When In2Cu3 [P-3m1, no. 164] is calculated with r2SCAN, the formation enthalpy is -0.01 eV/atom.
When Au3GdO6 [R-3, no. 148] is calculated with r2SCAN, the formation enthalpy is -1.02 eV/atom.